Pd₃Zn₈ (C2/m) by HSE06 => conventional cell volume (22 atoms) 314.9 Å³
Ca₂BiTaO₆ (P4/mmm) by PBE => conventional cell volume 152.2 Å³, number of atoms in the cell 10, volume per atom 15.22 Å³
VTlF₃ (Pm3̄m) by SevenNet-0 (machine-learned potential) => conventional cell volume 79.71 Å³, number of atoms in the cell 5, volume per atom 15.94 Å³
HfCrCN (P3m1) by r²SCAN (remark: not the ground state) => conventional cell volume 85.74 Å³, number of atoms in the cell 8
α-NbPd₃ by PBE => conventional cell volume (Z = 2) 124.6 Å³
InNiBi (F4̄3m) by SOGGA => conventional cell volume 252.2 Å³, number of formula units Z 4
geikielite (magnesium titanate) (R3̄) by MACE-MPA-0 (machine-learned potential) => conventional cell volume (hexagonal axes) 319.1 Å³, number of formula units Z 6
Na₃Co₃MnO₈ (R3̄m) by r2SCAN+U => conventional cell volume (hexagonal axes, 45 atoms) 449.6 Å³
ScCuBe₄ (P6/mmm) by r²SCAN => conventional cell volume 197.8 Å³, number of formula units Z 3
Ta₁₁Al₄ (P2/m) by r²SCAN => conventional cell volume (Z = 2) 519.3 Å³
wurtzite cadmium oxide by PBE+D3(BJ) => conventional cell volume 65.74 Å³, number of formula units Z 2, volume per atom 16.44 Å³
Al₂S₃ (aluminum sulfide) (C2/m) by LDA => conventional cell volume (Z = 4) 363.3 Å³
MnSeO₃ (manganese selenite) (Pnma) by r²SCAN => conventional cell volume 246.0 Å³, number of formula units Z 4
SrNiTeO₆ (P312) by SevenNet-0+D3(BJ) (machine-learned potential) => conventional cell volume 120.2 Å³, number of atoms in the cell 9, volume per atom 13.36 Å³
Ag₃SbO₄ (P4̄3n) by SevenNet-0 (machine-learned potential) => conventional cell volume (16 atoms) 254.1 Å³
SrSnO₃ (strontium stannate) (P4/mbm) by r²SCAN => conventional cell volume (Z = 2) 133.5 Å³